Simulation summary

At the r2SCAN meta-GGA level, the Ga 2p photoelectron line of beta-CoGa (reference: gallium, in space group 64) shows a binding energy relative to the Fermi level of 1116.26 eV, a XPS binding energy shift of -0.14 eV, an initial-state BE shift of -0.29 eV and a final-state screening contribution to the chemical shift of 0.15 eV.
At the r²SCAN+rVV10 level, triclinic C14H17N3O4 (P-1) shows an E_above_hull of 173 meV per atom, an atomization energy per atom of 4.85 eV atom⁻¹ and a theoretical density of 1.44 g/cm³.
At the r²SCAN+U level, rhombohedral Sr6InCr(BO3)6 (R-3) shows an absolute difference between majority- and minority-spin VBM energies of 0.51 eV and a spin splitting between the conduction band edges of 0.48 eV.
According to r²SCAN+rVV10, the Gd2BiO2(101)/HfO2(010) [Pbca] interface (remark: this method failed a lab check: work of separation) has a work per unit area to separate the interface into two free surfaces of 2.23 J/m².